Computed values

HSE06 hybrid DFT run on Hf2CaBa3S8 (P-3m1) finished: conventional cell volume = 415.2 Å³, number of atoms in the cell = 14
r2SCAN meta-GGA run on SnPbTi4 (P-6m2) finished: conventional cell volume = 111.6 Å³, number of atoms in the cell = 6, volume per atom = 18.60 Å³
DFT-LDA run on Ag2ICl (P4/mmm) finished: conventional cell volume = 91.44 Å³, number of atoms in the cell = 4
r2SCAN meta-GGA run on Ir2NbTaGe2 (Pm) finished: conventional cell volume (24 atoms) = 428.9 Å³
r2SCAN meta-GGA run on Y2Ti(AsF6)4F6 (C2/m) finished: conventional cell volume = 1061 Å³, number of atoms in the cell = 74
r2SCAN meta-GGA run on Cu2CdGeSe2Te2 (Fmm2) finished: conventional cell volume (32 atoms) = 827.1 Å³, volume per atom = 25.85 Å³
r2SCANh run on In8Cu7AgS16 (I-4) finished: conventional cell volume (64 atoms) = 1380 Å³
r2SCAN+rVV10 run on InSe2 (C2/m) finished: conventional cell volume = 313.9 Å³, number of formula units Z = 4
HSE06+D3(BJ) run on BiSb3Te4S2 (Pm) finished: conventional cell volume (Z = 1) = 280.0 Å³, volume per atom = 28.00 Å³
r2SCAN+rVV10 run on GeSc2S2Te2 (Imm2) finished: conventional cell volume (Z = 2) = 346.6 Å³
DFT (PBEsol) run on L12 Fe3Ge finished: conventional cell volume (Z = 1) = 46.04 Å³
r2SCAN meta-GGA run on Pu2Fr2O7 (C2/m) finished: conventional cell volume (Z = 2) = 438.0 Å³
optB88-vdW run on Li2Na2K4Te3Se (Fmm2) finished: conventional cell volume = 1484 Å³, number of formula units Z = 4
PET-OMAD-S (machine-learned potential) run on AlIn4As5 (R3m) finished: conventional cell volume (hexagonal axes) = 814.5 Å³, number of formula units Z = 3
DFT (PBE) run on Cd6TeS2Se3 (C2) finished: conventional cell volume (Z = 2) = 712.2 Å³
GFN1-xTB (tight binding) run on zinc-blende GaP (F-43m) finished: conventional cell volume = 180.2 Å³, number of formula units Z = 4